Compound & Symmetry & Theory & Computed energy gap E$_g$ in the insulating spin channel [eV] \\
\hline
IrCs₂I₂Br₄ & #139 & r2SCAN+rVV10 & 1.59 \\
MnSbTe$_3$ & Pnma, #62 & r2SCAN+rVV10 & 1.13 \\